formula  symmetry  case  functional  remark  resistivity from phonons at 300 K (in the basal plane) [μΩ cm]  resistivity from phonons at 300 K (along c) [μΩ cm]  electron-phonon coupling constant λ  electrons' mean free path at 300 K [nm]
Nb3Ti3Ge2Si  P-62m  -  DFT-PBEsol  doubtful  98.94  146.8  0.388  2.647
LuY<sub>2</sub>Cu  No. 123  using the LaY<sub>2</sub>Cu cell parameters  DFT (r2SCAN)  -  78.16  218.5  0.798  1.824
MgAg3  P63/mmc  -  DFT (r2SCAN)  -  3.800  2.901  0.193  30.59
Ca<sub>4</sub>SnAs  No. 123  -  DFT (r2SCAN)  -  57.37  42.97  0.252  7.360
VB<sub>3</sub>  No. 166  using the WB<sub>3</sub> cell parameters  DFT-PBEsol  -  45.62  45.35  0.739  2.830
SrPt2SiAl  I-4m2  on the lattice of SrPt2GaAl  DFT (r2SCAN)  -  15.98  71.25  0.585  5.927